First-principles data

tetragonal W₃Pd₂ (space group I4/mmm, #139) | PET-OMAD-S (machine-learned potential) | C11 495.2 GPa | C12 145.3 GPa | C13 185.2 GPa | C33 396.7 GPa | C44 48.90 GPa